AlMnMg$_{14}$ [P$\bar{6}$m2] | DFT (r2SCAN) | formation energy 0.0 eV per atom
perovskite CaRbH$_{3}$ | TPSS | mean electron effective mass 0.51 electron masses
Al$_{7}$Cu$_{24}$Li [Imm2], Li in dilute solid solution | DFT (r2SCAN) | heat of solution of the dopant -0.01 eV | heat of solution of the dopant at saturation 0.08 eV | change of volume by one atom of the dopant -1.6 Å³ | binding energy of the dopant with a vacancy 0.04 eV
MgCaO$_{2}$ [Pnma], n-type carriers | HSE06 + SOC | highest power factor over relaxation time (with a coefficient of at least 100 microvolt per K, 900 K) 15 ×10¹⁰ W/(m K² s)
CuNa$_{6}$F$_{12}$ [R$\bar{3}$] | DFT (r2SCAN) | volume 13 Å³ per atom
L21 InCu$_{2}$Pr | DFT (r2SCAN) | wavelength (dip in reflectance) 400 nm | reflectance (dip in reflectance) 43 %
CoNi [Pm$\bar{3}$m] | PET-OMat-S (machine-learned potential) | volume 11 Å³ per atom
HgPbBr$_{2}$ [R$\bar{3}$m] | r2SCAN+rVV10 | distance to the next valence band 1.69 eV
amorphous Hf62Zr38 oxynitride with 47% N | r2SCAN+rVV10 (remark: a learned potential made the glass) | density 8.34 g/cm³
ZnNb$_{2}$ [I4/mcm] | DFT (PBEsol) | volume 16 Å³ per atom
MgAgP$_{2}$O$_{7}$ [C2] | r2SCAN and HSE06 (remark: signs depend on the cell's orientation) | piezoelectric stress coefficient (e34) 0.60 C/m² | piezoelectric stress coefficient (e36) 0.19 C/m²
ReTl$_{2}$F$_{7}$ [C2/c] | DFT (r2SCAN) | mean Bader basin volume (Tl) 28.7 Å³ | mean Bader basin volume (Re) 9.7 Å³ | mean Bader basin volume (F) 13.8 Å³